Calculated properties

| compound | space group | functional | Sommerfeld parameter γ [mJ/(mol K²)] |
|---|---|---|---|
| IrCo₈ | I4/mmm, No. 139 | PBEsol+DMFT | 86.850 |